First-principles data

We ran DFT-r2SCAN on trigonal BiIn4 in P-3m1, trigonal (remark: doubtful: differences from other cells or methods may come from unequal k-meshes, smearings or other settings) and found that its unit cell volume is 139.4 Å³ and its number of formula units Z is 1. We ran DFT (LDA) on tetragonal Ni4PtRuSi6 in I-42m, tetragonal and found that its unit cell volume (24 atoms) is 315.1 Å³. We ran MACE-MPA-0+D3(BJ) (machine-learned potential) on trigonal GaAl2In9Se12 in P31m, trigonal and found that its unit cell volume is 692.7 Å³ and its number of atoms in the cell is 24. When trigonal Sn4Si3C in P3m1, trigonal is calculated with DFT-r2SCAN, the unit cell volume is 195.1 Å³, the number of formula units Z is 1 and the volume per atom is 24.39 Å³. We ran DFT-r2SCAN on ThMn2Al3 in P6/mmm and found that its unit cell volume (6 atoms) is 108.8 Å³. We ran DFT-r2SCAN on rhombohedral ordered RbMg1.5Cd0.5F6 in R-3m, rhombohedral and found that its unit cell volume (hexagonal axes) is 839.7 Å³ and its number of atoms in the cell is 54. We ran DFT-r2SCAN on rhombohedral Ni6Zr7 in R-3m, rhombohedral and found that its unit cell volume (hexagonal axes) is 641.0 Å³ and its number of formula units Z is 3. We ran r2SCAN+rVV10 on half-Heusler ScPtSb in F-43m and found that its unit cell volume (Z = 4) is 253.7 Å³ and its volume per atom is 21.14 Å³. We ran DFT-PBE on rhombohedral ZrAl2SrO6 in R32, rhombohedral and found that its unit cell volume (hexagonal axes, Z = 3) is 315.8 Å³. When cubic InAgLi2 in F-43m, cubic is calculated with SevenNet-l3i5 (machine-learned potential), the unit cell volume is 290.3 Å³, the number of atoms in the cell is 16 and the volume per atom is 18.14 Å³. We ran EAM (force field) on orthorhombic CoTa in Pmma, orthorhombic and found that its unit cell volume is 54.82 Å³ and its number of atoms in the cell is 4. We ran DFT-r2SCAN on rhombohedral Mn2CN3 in R-3m, rhombohedral and found that its unit cell volume (hexagonal axes) is 184.5 Å³, its number of atoms in the cell is 18 and its volume per atom is 10.25 Å³. When Li2NiW2O8 in P-1 is calculated with DFT-PBE, the unit cell volume is 137.5 Å³ and the number of atoms in the cell is 13. When tetragonal Ru6MoTi in P4/mmm, tetragonal is calculated with DFT-PBEsol, the unit cell volume is 110.5 Å³, the number of formula units Z is 1 and the volume per atom is 13.81 Å³. We ran DFT-r2SCAN on rutile NbO2 and found that its unit cell volume is 70.62 Å³, its number of formula units Z is 2 and its volume per atom is 11.77 Å³. We ran MACE-MPA-0 (machine-learned potential) on hexagonal ordered InGa0.5Al0.5S3 in P-6m2, hexagonal and found that its unit cell volume (10 atoms) is 212.1 Å³ and its volume per atom is 21.21 Å³.